Simulation summary

According to r2SCAN+rVV10, calcium magnesium silicide [F4̄3m, cubic] has a volume of the unit cell of 303.5 Å³, a number of atoms in the cell of 12 and a volume per atom of 25.29 Å³.